Simulation summary

| Crystal | Space group | System | measured | Functional | Remark | Result |
|---|---|---|---|---|---|---|
| cubic Cu$_{3}$PSe$_{4}$ | P$\bar{4}$3m | +0.5% equibiaxial strain in (001) | - | r²SCAN | - | ρ$_{calc}$ 5.423 g cm⁻³; average nearest-neighbour interatomic distance 2.350 Å; minimum first-shell distance around Cu 2.388 Å; distance from Cu to its farthest first-shell neighbor 2.391 Å; ε$_{zz}$ (z normal to the (001) plane) -0.664 % |
| tetragonal SrMnSb$_{2}$ | P4/nmm | - | - | r²SCAN+rVV10 | - | Mn NQCC (absolute value) 9.20 MHz; maximum manganese nuclear quadrupole resonance (NQR) frequency 2.76 MHz |
| monoclinic Ba$_{4}$Te$_{3}$S | P2/c | - | - | r²SCAN+rVV10 | - | average volume per atom 40.5 Å³ per atom |
| rhombohedral MnFeTi(PO$_{4}$)$_{3}$ | R3c | at T = 300 K | - | r²SCAN+U | - | phonon thermal conductivity along the a axis 2.8 W/mK; phonon thermal conductivity along b 2.8 W/mK; LTC along the c-axis 2.5 W/mK |
| orthorhombic Cs$_{2}$Pd$_{3}$Se$_{4}$ | Fmmm | hole transport | - | HSE06+SOC | - | thermoelectric power (TEP) at 300 K with doping of 1e+18 per cubic centimetre 620 μV/K; thermoelectric power (TEP) at 300 K with doping of 1e+19 per cubic centimetre 422 μV/K; thermoelectric power (TEP) at 300 K with doping of 1e+20 per cubic centimetre 231 μV/K; thermoelectric power (TEP) at 300 K with doping of 1e+21 per cubic centimetre 69 μV/K |
| trigonal Cd$_{2}$MnTe$_{3}$ | P3m1 | - | - | r²SCAN+rVV10 | - | principal component of the electric field gradient at the manganese site -0.136 ×10²¹ V/m²; electric field gradient asymmetry η at the manganese nucleus 0.31; Mn NQCC (absolute value) 1.09 MHz; maximum manganese nuclear quadrupole resonance (NQR) frequency 0.320 MHz |
| monoclinic HfMoS$_{2}$Te$_{2}$ | Cm | - | - | rev-vdW-DF2 | - | average DOS within approximately ±0.4 eV of the Fermi level 0.439 states/eV per atom |
| tetragonal Na$_{2}$Ca$_{2}$AsP | P$\bar{4}$m2 | - | - | optB86b-vdW | - | average volume per atom 26.4 Å³ per atom |
| K2SiP2 | Ibam | - | - | r²SCAN+rVV10 | - | vibrational contribution to the free energy at 50 K 39 meV atom⁻¹; vibrational contribution to the free energy at 100 K 35 meV atom⁻¹; vibrational contribution to the free energy at 200 K 17 meV atom⁻¹; vibrational contribution to the free energy at 298 K -10 meV atom⁻¹; vibrational contribution to the free energy at 600 K -136 meV atom⁻¹; vibrational contribution to the free energy at 1000 K -361 meV atom⁻¹ |
| cubic Mn$_{3}$Sn | Fm$\bar{3}$m | -4.5% strain along [001], no Poisson relaxation | unstrained Mn3Sn (phase not stated): ordered moment 3 μB (for Mn, approximate, non-collinear 120 degree order) | OFR2 | not the ground state | average DOS within approximately ±0.2 eV of the Fermi level 0.880 states/eV per atom; average band velocity magnitude at E$_{F}$ 2.012 10⁵ m/s; degree of spin polarisation around E$_{F}$ 31.84 %; largest atomic spin magnetic moment 2.891 μB |
| trigonal NaTi$_{3}$W$_{2}$Fe$_{2}$Co$_{3}$As$_{6}$ | P3m1 | temperature: 300 | - | Boltzmann equation in r²SCAN | - | BTE-calculated mean phonon thermal conductivity κ$_{ph}$ at 300 K using the r²SCAN functional 8.04 W/mK; r2SCAN phonon thermal conductivity κ$_{ph}$ in the direction of poorest heat conduction at 300 K 1.00 W/mK; lattice thermal conductivity anisotropy κ$_{max}$/κ$_{min}$ at 300 K (r2SCAN) 11.6; mean relative phonon linewidth at 300 K (r2SCAN) 0.6 %; off-diagonal share of the lattice thermal conductivity at 300 K from r2SCAN Boltzmann transport 2.05 % |
| monoclinic FeRh$_{2}$Ir$_{8}$ | C2/m | - | - | r²SCAN | - | mean Bader charge on iron atoms 0.87 e; mean Bader charge on rhodium atoms 0.11 e; mean Bader charge on iridium atoms -0.14 e |
| orthorhombic La$_{2}$Ag$_{4}$Zn$_{3}$ | Fmmm | - | - | r²SCAN | - | real part of the relative permittivity at 633 nm -8.0; imaginary dielectric function ε$_{2}$(633 nm) 19 |
| junction between YScO$_{3}$ and LaGaO$_{3}$, pseudomorphic on SrTiO$_{3}$(001) | - | - | - | a dielectric-dependent hybrid+SOC | - | valence band step from LaGaO$_{3}$ to YScO$_{3}$ 0.049 eV; calculated band gap of YScO$_{3}$ 6.835 eV; calculated band gap of LaGaO$_{3}$ 5.777 eV |
| tetragonal YbRu$_{2}$P$_{2}$ | I4/mmm | - | - | PBEsol | - | minimum optical phonon frequency ω$_{min}$ at the Γ point (imaginary modes negative) 105.8 1/cm |
| Pd3V2S8 | P-3m1 | at 600 K | - | r²SCAN+rVV10 | - | phonon thermal conductivity along the a axis 1.4 W/mK; phonon thermal conductivity along b 1.4 W/mK; LTC along the c-axis 0.97 W/mK |